Calculated properties

Zr3Sn2S8 (space group C2/m), electrons by HSE06 + SOC → maximum power factor per unit relaxation time (PF/τ) for Seebeck magnitudes ≥ 100 μV/K at room temperature 5.4 ×10¹⁰ W/(m K² s)
KSrAsO4·8H2O (space group I4_1md, #109), electrons in the conduction band by HSE06 + SOC → largest ratio of power factor to scattering time at room temperature 3.0 ×10¹⁰ W/(m K² s), largest ratio of power factor to scattering time at 600 K 8.5 ×10¹⁰ W/(m K² s), largest ratio of power factor to scattering time at 900 K 15 ×10¹⁰ W/(m K² s)
Sr2GeO4 (space group P21/c), holes by r²SCAN + SOC (remark: The holes are so heavy that they may hop rather than move in bands, which the calculation assumes) → largest ratio of power factor to scattering time at room temperature 7.2 ×10¹⁰ W/(m K² s), largest ratio of power factor to scattering time at 600 K 6.5 ×10¹⁰ W/(m K² s)
layered perovskite Ca3Ti2O7, electrons in the conduction band by r²SCAN + SOC → largest ratio of power factor to scattering time at room temperature 11 ×10¹⁰ W/(m K² s), largest ratio of power factor to scattering time at 600 K 22 ×10¹⁰ W/(m K² s), largest ratio of power factor to scattering time at 900 K 32 ×10¹⁰ W/(m K² s)
Cs2LiVO4 (space group Cmc2_1, #36), electrons in the conduction band by HSE06 + SOC (remark: The electrons are so heavy that they may hop rather than move in bands, which the calculation assumes) → largest ratio of power factor to scattering time at room temperature 7.5 ×10¹⁰ W/(m K² s), largest ratio of power factor to scattering time at 600 K 7.9 ×10¹⁰ W/(m K² s), largest ratio of power factor to scattering time at 900 K 6.8 ×10¹⁰ W/(m K² s)
Sr2BiAlS5 (space group Cmc2_1, #36), electrons in the conduction band by HSE06 + SOC → largest ratio of power factor to scattering time at room temperature 8.5 ×10¹⁰ W/(m K² s), largest ratio of power factor to scattering time at 600 K 17 ×10¹⁰ W/(m K² s), largest ratio of power factor to scattering time at 900 K 21 ×10¹⁰ W/(m K² s)
Ag2SnTe2S (space group Cmc2_1, #36), electrons in the conduction band by HSE06 + SOC → largest ratio of power factor to scattering time at room temperature 5.7 ×10¹⁰ W/(m K² s), largest ratio of power factor to scattering time at 600 K 11 ×10¹⁰ W/(m K² s), largest ratio of power factor to scattering time at 900 K 15 ×10¹⁰ W/(m K² s)
Hg2GeSiP4 (space group I-4, #82), p-type carriers by HSE06 + SOC → maximum power factor per unit relaxation time (PF/τ) for Seebeck magnitudes ≥ 100 μV/K at room temperature 10 ×10¹⁰ W/(m K² s), maximum power factor per unit relaxation time (PF/τ) for Seebeck magnitudes ≥ 100 μV/K at 600 K 40 ×10¹⁰ W/(m K² s)
Suzuki-type Li6MgBr8 (space group Fm-3m, #225), p-type carriers by r²SCAN + SOC → largest ratio of power factor to scattering time at room temperature 14 ×10¹⁰ W/(m K² s), largest ratio of power factor to scattering time at 600 K 29 ×10¹⁰ W/(m K² s), largest ratio of power factor to scattering time at 900 K 40 ×10¹⁰ W/(m K² s)
BiGaS3 (space group Ama2, #40), electrons in the conduction band by HSE06 + SOC → maximum power factor per unit relaxation time (PF/τ) for Seebeck magnitudes ≥ 100 μV/K at room temperature 2.7 ×10¹⁰ W/(m K² s)
PtSeO3 (space group P21/m), electrons by r²SCAN + SOC → largest ratio of power factor to scattering time at room temperature 12 ×10¹⁰ W/(m K² s), largest ratio of power factor to scattering time at 600 K 29 ×10¹⁰ W/(m K² s), largest ratio of power factor to scattering time at 900 K 43 ×10¹⁰ W/(m K² s)
Ba3In2O5F2 (space group I4/mmm, #139), electrons in the conduction band by HSE06 + SOC → largest ratio of power factor to scattering time at room temperature 3.1 ×10¹⁰ W/(m K² s), largest ratio of power factor to scattering time at 600 K 8.5 ×10¹⁰ W/(m K² s), largest ratio of power factor to scattering time at 900 K 14 ×10¹⁰ W/(m K² s)
beta-MgAgSb (space group P4/nmm), electrons by r²SCAN + SOC (remark: The undoped crystal's own electrons and holes change the coefficient by 10 μV/K or more up to 10²¹ per cm³ at 300 K, up to 10²¹ at 600 K and up to 10²¹ at 900 K, and the second set's often at heavier doping and lower temperature too. Those values, of which some even have their sign reversed, hang on the overlap, and on giving electrons and holes the same relaxation time. r2SCAN can close a real gap. HSE06 gives these bands no gap) → largest ratio of power factor to scattering time at room temperature 0.64 ×10¹⁰ W/(m K² s), largest ratio of power factor to scattering time at 600 K 3.3 ×10¹⁰ W/(m K² s), largest ratio of power factor to scattering time at 900 K 7.8 ×10¹⁰ W/(m K² s)
Na2CuAs (space group Cmcm, #63), electrons in the conduction band by HSE06 + SOC → largest ratio of power factor to scattering time at room temperature 9.3 ×10¹⁰ W/(m K² s), largest ratio of power factor to scattering time at 600 K 29 ×10¹⁰ W/(m K² s), largest ratio of power factor to scattering time at 900 K 55 ×10¹⁰ W/(m K² s)
SrCaTe2 (space group R-3m, #166), electrons in the conduction band by HSE06 + SOC → largest ratio of power factor to scattering time at room temperature 10 ×10¹⁰ W/(m K² s), largest ratio of power factor to scattering time at 600 K 28 ×10¹⁰ W/(m K² s), largest ratio of power factor to scattering time at 900 K 50 ×10¹⁰ W/(m K² s)
LiTaO3 (space group P-1, #2), electrons in the conduction band by r²SCAN + SOC (remark: The electrons are so heavy that they may hop rather than move in bands, which the calculation assumes) → largest ratio of power factor to scattering time at room temperature 20 ×10¹⁰ W/(m K² s), largest ratio of power factor to scattering time at 600 K 22 ×10¹⁰ W/(m K² s), largest ratio of power factor to scattering time at 900 K 21 ×10¹⁰ W/(m K² s)